Within r2SCAN, Ti6PdN [P-1] is found to have an elastic constant C45 of 1.2 GPa, an elastic constant C46 of 3.1 GPa and an elastic constant C56 of 15.8 GPa.
Within r2SCAN, Ge1 Lu2 O5 [P2_1/c] is found to have an upper limit of the phonon spectrum of 869 cm^-1, a maximum ω_LO(Γ) of 858 cm^-1, an average phonon frequency of 355 cm^-1, a first-moment Debye temperature of 680 K, a width of the widest forbidden frequency range between phonon bands of 100 cm^-1 and a zero-point energy correction of 66.0 meV atom⁻¹.